r2SCAN+rVV10 gives KNa5Br6 (C2/m, No. 12) an atomic volume of 27.2 A^3/atom.